Ni3Si in Pm-3m by SevenNet-0 (machine-learned potential) => cell volume V 42.72 Å³, number of atoms in the cell 4
Pb2CdMgN4 in I-4, tetragonal by r2SCAN meta-GGA => cell volume V 256.8 Å³, number of formula units Z 2, volume per atom 16.05 Å³
HgLiBr3 in C2/m, monoclinic by rVV10 => cell volume V (20 atoms) 584.4 Å³
Ga3InZn2O8 in R-3m, rhombohedral by r²SCAN+D3(BJ)-ATM => cell volume V (hexagonal axes) 455.3 Å³, number of formula units Z 3, volume per atom 10.84 Å³
AlGa4YN6 in P3m1, trigonal by PET-OMAD-S (machine-learned potential) => cell volume V (12 atoms) 146.5 Å³, volume per atom 12.21 Å³
Sn2Li5 in R-3m, rhombohedral by r2SCAN meta-GGA => cell volume V (hexagonal axes, Z = 3) 378.8 Å³
titanium nickel stannide in P63mc, hexagonal by r2SCAN meta-GGA => cell volume V (Z = 4) 204.0 Å³
LaCa in Pmmn, orthorhombic by r2SCAN meta-GGA => cell volume V 160.6 Å³, number of atoms in the cell 4
Al5P3As2 in R3m, rhombohedral by DFT (PBE) => cell volume V (hexagonal axes) 656.6 Å³, number of formula units Z 3, volume per atom 21.89 Å³
MgCa2Ge2 in P4/mbm, tetragonal by r2SCAN meta-GGA => cell volume V (10 atoms) 240.5 Å³
Ag2Ge2RuS5 in P1, triclinic by r²SCAN+rVV10 => cell volume V (80 atoms) 1560 Å³
CeSrCs2I6 in C2/m, monoclinic by r²SCAN+U => cell volume V (20 atoms) 1027 Å³
Ag4In4Se5S3 in P1 by MACE-MPA-0 (machine-learned potential) => cell volume V 444.3 Å³, number of formula units Z 1, volume per atom 27.77 Å³
Cu2MgSiSe4 in I-42m, tetragonal by HISS => cell volume V (16 atoms) 352.5 Å³
Sr3Mg2As2Te2 in R-3m by r²SCAN+rVV10 => cell volume V (hexagonal axes) 810.0 Å³, number of atoms in the cell 27
orthorhombic platinum monosilicide in Pnma, orthorhombic by r2SCAN meta-GGA => cell volume V (Z = 4) 120.6 Å³
ZnSc2HfO6 in P-6m2 by r2SCAN meta-GGA => cell volume V 122.0 Å³, number of formula units Z 1, volume per atom 12.20 Å³
Zr2GeO6 in P-1, triclinic by DFT (PBE) => cell volume V (18 atoms) 206.5 Å³
Ni4Nb in R-3m, rhombohedral by HSE06 hybrid DFT (remark: doubtful: the cell isn't fully relaxed) => cell volume V (hexagonal axes, 15 atoms) 190.2 Å³
Ti2Si5C5Sn2 in R3m, rhombohedral by MACE-MPA-0 (machine-learned potential) => cell volume V (hexagonal axes, 42 atoms) 605.2 Å³
AsGa3N2Sb2 in Cm, monoclinic by DFT (PBEsol) => cell volume V 294.7 Å³, number of formula units Z 2
wurtzite boron monophosphide by r2SCAN meta-GGA => cell volume V (Z = 2) 46.64 Å³
ZnAl2Se4 in Fd-3m by vdW-DF => cell volume V (Z = 8) 1315 Å³
GaIn3Ba2O8 in R-3m, rhombohedral by DFT (PBEsol) => cell volume V (hexagonal axes) 640.3 Å³, number of formula units Z 3